r²SCAN predicts that Mg2ZrTi [P4mm] has a magnetic moment of 0.11 μB/formula unit.
r²SCAN gives CsBaFe4As4 [P4/mmm] a magnetic moment of 0.00 μB/formula unit.